Computed values

| Formula | Space group | Method | Result |
|---|---|---|---|
| C$_{8}$H$_{10}$Cu$_{2}$F$_{4}$N$_{4}$O$_{2}$ | P2$_{1}$/c | r2SCAN+rVV10 | Bader volume averaged over Cu sites 9.3 Å³; Bader volume averaged over C sites 9.1 Å³; Bader volume averaged over O sites 16.1 Å³; Bader volume averaged over N sites 12.8 Å³; Bader volume averaged over H sites 3.7 Å³; Bader volume averaged over F sites 14.7 Å³ |
| LiTl$_{2}$SbS$_{4}$ | I$\bar{4}$ | HSE06 | calculated VBM–CBM gap 2.45 eV |
| platinum zinc boride Pt$_{6}$Zn$_{2}$B | Fm$\bar{3}$m | r2SCAN | volume 14.3 A^3/atom |
| NiIr intermetallic | I4$_{1}$/amd | r2SCAN | shear modulus 143 GPa; Young's modulus of elasticity 370 GPa; Poisson's ratio 0.29; density 16.8 g/cm^3; inverse volume compressibility 294 GPa; universal anisotropy index A^U 0.51 |